crystal	space group	theory	result
RuNi2Al2Ge	I4/mmm	PBEsol	unit-cell volume (24 atoms) 295.7 Å³
V2Au	P-1	PBEsol	unit-cell volume (6 atoms) 85.83 Å³; volume per atom 14.31 Å³